## Ni6SnAs in P4/mmm
r2SCAN meta-GGA results
shear elastic modulus: 77.0 GPa
modulus of elasticity: 204 GPa
lateral contraction ratio ν: 0.33
D_calc: 9.56 g/cc
bulk modulus under hydrostatic loading: 196 GPa
universal elastic anisotropy index: 0.21

## Sr2Pd3InGe4 in P-4m2
r2SCAN meta-GGA results
11 component of the elastic stiffness tensor in Voigt notation: 125 GPa
12 component of the elastic stiffness tensor in Voigt notation: 50.6 GPa
13 component of the elastic stiffness tensor in Voigt notation: 69.2 GPa
33 component of the elastic stiffness tensor in Voigt notation: 131 GPa
44 component of the elastic stiffness tensor in Voigt notation: 36.9 GPa
66 component of the elastic stiffness tensor in Voigt notation: 22.2 GPa

## InAlP2 in P-4m2, free holes
r2SCAN with spin–orbit coupling results
peak τ-scaled power factor σS²/τ at 300 K under the constraint abs(S) ≥ 100 μV K⁻¹: 9.1 ×10¹⁰ W/(m K² s)

## Ca2Sn3O8 in C2/m
r2SCAN meta-GGA results
slope of ω(P) for the highest-energy phonon: 4.5 cm-1/GPa
Grueneisen coefficient of the highest-lying vibrational mode: 0.86
minimum mode Grüneisen parameter γ_min (ω ≥ 50 cm-1): -0.3
B: 119 GPa

## Ge2SeS in P21/m
r2SCAN+rVV10 results
gravimetric heat capacity at constant volume (298 K): 0.367 J/(g K)

## Ba2PbScTi2O9 in P-3m1
r2SCAN meta-GGA results
formation energy from the elements: -3.0 eV atom⁻¹

## Nb2Ru5ZnB2 in P4/mbm
r2SCAN meta-GGA results
real dielectric function ε1(633 nm): 10
imaginary part of the dielectric function at 633 nm: 29

## Tb3FeAlS7 in P63
r2SCAN meta-GGA results
total moment (4f moments not included): 0.00 μB per formula unit

## Ti2Ru3As2 in R3m, 300 K
r2SCAN meta-GGA results
lattice thermal conductivity along the a axis within a single 100 nm grain: 8.6 W/(m K)
lattice thermal conductivity along the b axis within a single 100 nm grain: 8.6 W/(m K)
c-axis lattice thermal conductivity of a single 100 nm grain: 6.0 W/(m K)

## Ag2SiF7 in C2/c
r2SCAN+rVV10 results
theoretical Eg (direct): 0.41 eV

## C12H6N4O2Zn in Pc, electrons
HSE06 with spin–orbit coupling results
(S²σ/τ)_max at T = 300 K: 7.8 ×10¹⁰ W/(m K² s)
(S²σ/τ)_max at T = 600 K: 7.6 ×10¹⁰ W/(m K² s)
(S²σ/τ)_max at T = 900 K: 6.6 ×10¹⁰ W/(m K² s)

## scheelite-type lanthanum arsenate
r2SCAN meta-GGA results
√⟨u_c²⟩ of La at 298 K: 0.067 Å
rms displacement of La perpendicular to c at 298 K: 0.074 Å
√⟨u_c²⟩ of As at 298 K: 0.069 Å
rms displacement of As perpendicular to c at 298 K: 0.062 Å
√⟨u_c²⟩ of O at 298 K: 0.091 Å
rms displacement of O perpendicular to c at 298 K: 0.090 Å

## Sc2ZrMoN4 in P-1
r2SCAN meta-GGA results
D_calc: 6.20 g/cc
E_coh per atom: 6.53 eV atom⁻¹
density of states at the Fermi energy: 0.148 per eV per atom

## cubic SrTiO3 (100) on top of tetragonal AlGaAs2 (100) [zincblende (110)], fit 4
r2SCAN+rVV10 results
ideal work of separation (W_sep): 1.01 J/m^2
shortest film–substrate distance: 1.77 Å
interface dipole: -3.42 eV

## BaCuPd2F8 in P-1
r2SCAN+U results
EFG tensor eigenvalue Vzz for Ba: 16.3 ×10²¹ V/m²
barium electric field gradient (EFG) asymmetry parameter: 0.86
Ba quadrupolar coupling constant CQ (absolute value): 92.8 MHz
maximum barium nuclear quadrupole resonance (NQR) frequency: 51.8 MHz
EFG tensor eigenvalue Vzz for Cu: 21.1 ×10²¹ V/m²
copper electric field gradient (EFG) asymmetry parameter: 0.88

## MgZnSe2 in Cm, vanadium-for-Mg substitution, site 2a: 0.25 0 0.74
HSE06 hybrid DFT results
(+/0) donor level above the valence band: 1.53 eV
(+/0) donor level below the conduction band: 1.46 eV

## Mo6Mn6C in Fd-3m
r2SCAN meta-GGA results
nearest-neighbour Mo–C distance: 2.12 Å
shortest Mn–Mn distance: 2.42 Å

## PHSF2 in P21/c
r2SCAN+rVV10 results
average partial charge on phosphorus by Bader partitioning: 3.18 e
average partial charge on hydrogen by Bader partitioning: -0.51 e
average partial charge on sulfur by Bader partitioning: -1.02 e
average partial charge on fluorine by Bader partitioning: -0.82 e

## Ga2IBr3 in Cm
PET-OMat-S+D3(BJ) (machine-learned potential) results
incompressibility: 10 GPa

## K2Mn2(P2O7)F2 in Pbcn
r2SCAN+U results
net magnetization: 0.0 μB/atom

## Hg3Be2Te5 in R-3m
r2SCAN meta-GGA results
remark: doubtful: it includes the strain energy of another functional's geometry
formation energy from the elements: 0.1 eV atom⁻¹

## Sc(NH3)Cl3 in P-1
r2SCAN+rVV10 results
3p-projected electron count per Cl site in the occupied bands: 5.5
Cl 3p-band center vs. VBM (occupied states): -1.34 eV

## CaCdAsH in P63mc, +1% uniaxial strain parallel to [11-20]
r2SCAN+D3(BJ) results
lowest q = 0 optical phonon frequency ν_opt (minus sign if imaginary): 61.57 cm⁻¹
average electronic part of the relative permittivity: 8.196
zero-frequency electronic refractive index (directional average): 2.863

## Cu3GeO4 in Pmn21
r2SCAN meta-GGA results
Cu-projected ⟨ωph⟩: 140 cm⁻¹
Ge-projected ⟨ωph⟩: 278 cm⁻¹
O-projected ⟨ωph⟩: 425 cm⁻¹

## NiPd2Sb4 in C2/m
r2SCAN meta-GGA results
real dielectric function ε1(633 nm): -9.4
imaginary part of the dielectric function at 633 nm: 26

## amorphous Ga0.6Nb0.4O1.9 on 4H-SiC
r2SCAN with hybrid band edges results
remark: a learned potential made the glass
valence band offset of the semiconductor with respect to the insulator: 2.543 eV

## Ba2CaB18 in P4/mmm
r2SCAN meta-GGA results
absorption cross section per unit volume of a small sphere in water from 400 to 700 nm: 4.6 μm²/μm³
absorption cross section per unit volume of a small sphere in water from 700 to 1350 nm: 0.09 μm²/μm³

## Mg4Al3 in C2/m
r2SCAN meta-GGA results
3p-projected electron count per Al site in the occupied bands: 2.9
occupied Al 3p band center relative to the Fermi level: -3.07 eV

## Ca5TaN5 in Pbcm
r2SCAN meta-GGA results
shear elastic modulus: 46.6 GPa
modulus of elasticity: 120 GPa
lateral contraction ratio ν: 0.29
D_calc: 4.20 g/cc
bulk modulus under hydrostatic loading: 93.2 GPa
universal elastic anisotropy index: 0.52

## strontium gallate (SrGa2O4) in P21
r2SCAN meta-GGA results
remark: signs depend on the cell's orientation
linear electro-optic coefficient r32: -1.29 pm/V
linear electro-optic coefficient r22: -0.82 pm/V
linear electro-optic coefficient r12: -0.80 pm/V
linear electro-optic coefficient r52: 0.78 pm/V
linear electro-optic coefficient r43: -0.69 pm/V
linear electro-optic coefficient r61: 0.42 pm/V

## TlSnBrF2 in P21/m
r2SCAN+rVV10 results
6s-projected electron count per Tl site in the occupied bands: 1.9
Tl 6s-band center vs. VBM (occupied states): -3.34 eV
6p-projected electron count per Tl site in the occupied bands: 0.6
Tl 6p-band center vs. VBM (occupied states): -2.94 eV
5s-projected electron count per Sn site in the occupied bands: 1.7
Sn 5s-band center vs. VBM (occupied states): -3.89 eV

## BiBrCl4 in C2/c
r2SCAN+rVV10 results
Br quadrupolar coupling constant CQ (absolute value): 910 MHz
maximum bromine nuclear quadrupole resonance (NQR) frequency: 455 MHz